We ran DFT (r2SCAN) on Al4Au3Ba2In (space group P-4m2, #115) and found that its ε2^inter(0.5 eV) is 61, its ε2^inter(0.75 eV) is 34, its ε2^inter(1 eV) is 32, its ε2^inter(1.25 eV) is 22, its ε2^inter(1.5 eV) is 21 and its ε2^inter(2 eV) is 16.

When C4MoTi3 (space group R-3m, #166) is calculated with DFT (r2SCAN), the C11 is 567 GPa, the C12 is 137 GPa, the C13 is 157 GPa, the C33 is 544 GPa, the C44 is 212 GPa and the C14 is -18.2 GPa.

Experimentally, Nb (Im-3m) has a = 3.3 Å (293 K, X-ray diffraction) and a density of 8.57 g/cm³ (at STP). We ran DFT (r2SCAN) on Nb (space group Im-3m, #229) and found that its unit-cell parameter a is 3.302 Å, its mass density is 8.570 g/cm3, its mean NN distance is 2.860 Å, its minimum distance from Nb to its nearest neighbors is 2.860 Å and its longest Nb–X distance (X = first-shell neighbor) is 2.860 Å.

When Fe8La3Mn (space group R3m, #160) is calculated with DFT (r2SCAN), the saturation magnetic polarisation Js is 1.26 T and the spin polarization P at the Fermi energy is -60 %.

When ZrSi2(021)/BiFeO3(11-20) is calculated with r2SCAN+rVV10, the shortest interatomic distance across the interface is 1.66 Å and the interface dipole Δ is -0.03 eV.

We ran r2SCAN + SOC on holes in AgSTl (space group Pnma, #62) (remark: The undoped crystal's own electrons and holes change the coefficient by 10 μV/K or more up to 10¹⁸ per cm³ at 600 K and up to 10¹⁹ at 900 K, and the second set's often at heavier doping and lower temperature too. Those values, of which some even have their sign reversed, hang on the gap, and on giving electrons and holes the same relaxation time. r2SCAN usually makes a gap too narrow. HSE06 gives these bands a gap of 0.98 eV) and found that its maximum S²σ/τ at 300 K for abs(S) ≥ 100 μV/K is 6.4 ×10¹⁰ W/(m K² s).

We ran Boltzmann equation in the hybrid HSE06 on O8Sr2Ti3 (space group C2/m, #12) and found that its phonon ⟨Γ/ω⟩ at 300 K (HSE06, BTE) is 19.07 %.

When Li_Mg in CaMgO7P2 (space group P-1, #2) is calculated with r2SCAN with HSE06 band edges (remark: further charges may be stable), the free-to-bound emission linewidth at 300 K (electron capture in charge state 0) is 0.88 eV.

We ran DFT (r2SCAN) on Ba3Ga2Pt2 (space group Immm, #71) and found that its partial DOS of Ba 5d states at EF per eV and Ba atom is 0.56, its partial DOS of Pt 5d states at EF per eV and Pt atom is 0.21, its partial DOS of Ga 4s states at EF per eV and Ga atom is 0.048 and its partial DOS of Ga 4p states at EF per eV and Ga atom is 0.65.

When Mg3S5Zn2 (space group R-3m, #166) is calculated with hybrid DFT (HSE06), the heat of formation is -1.21 eV/atom.

We ran r2SCAN+rVV10 on AgAuCs2Te2 (space group P-6m2, #187) and found that its first-neighbor distance r(Ag–Te) is 2.75 Å, its first-neighbor distance r(Au–Te) is 2.75 Å and its first-neighbor distance r(Cs–Te) is 3.89 Å.

We ran r2SCAN+U on Tl2CuCo3F12 (space group P1) and found that its [101] hole mass is 1.4 m_0.

When O9Tc2V (space group Cmc2_1, #36) is calculated with r2SCAN+rVV10, the average Bader volume of V is 7.2 Å³, the average Bader volume of Tc is 10.7 Å³ and the average Bader volume of O is 15.9 Å³.

When C9H13N3O4 (space group P-1, #2) is calculated with r2SCAN+rVV10, the electron effective mass m* is 8.50 m_0.

When Ge3SiTi2 (space group C222_1, #20) is calculated with anisotropic Eliashberg theory in r2SCAN, the anisotropic Migdal–Eliashberg critical temperature Tc (r²SCAN, SOC-corrected where applicable) is 0.0 K.

When a (0 0 1)-oriented Al3CuNi2 surface (space group P4/mmm, #123) (terminated by a half layer of Cu, with Al beneath) is calculated with DFT (r2SCAN), the outward displacement of the outermost Cu atoms relative to the slab centre is -0.11 Å.

When B2MgO6Sr2 (space group C2/m, #12) (T = 300 K) is calculated with DFT (r2SCAN), the lattice thermal conductivity (kL) is 4.5 W/m-K, the isotopically pure lattice thermal conductivity is 4.6 W/m-K, the phonon thermal conductivity κph in grains of size 100 nm is 3.4 W/m-K, the lattice component of thermal diffusivity is 1.8 mm²/s, the CV/V is 2.48 MJ/(m³ K) and the Cv-weighted anharmonic phonon linewidth as % of frequency is 2.2.

We ran WC on AsIn4N2P (space group Cm, #8) (remark: doubtful: it includes the strain energy of another functional's geometry) and found that its heat of formation is 0.03 eV/atom.

We ran DFT (r2SCAN) on FeSe3TlV (space group P2_1/m, #11) and found that its heat of formation is -0.69 eV/atom.

When AsBa4BiCd2Sb2 (space group Pm, #6) is calculated with hybrid DFT (HSE06), the calculated E_gap is 0.79 eV.

When a (0 0 1)-oriented In8LaSc7Se16 surface (space group C2/m, #12) is calculated with DFT (r2SCAN) (remark: perhaps lowered by a distortion), the surface formation energy is 0.10 J/m2.

When InMg2O6Sb (space group R3, #146) is calculated with RS-DDH, the calculated E_gap is 4.74 eV.

We ran DD-r2SCANH with spin-orbit coupling on La2SiO4Se (space group Pbcm) and found that its calculated E_gap is 4.44 eV.

We ran DFT (r2SCAN) on VNiZn2 (space group P4/mmm) and found that its mean Bader effective charge QB of V is 0.60 e, its mean Bader effective charge QB of Ni is -0.26 e and its mean Bader effective charge QB of Zn is -0.17 e.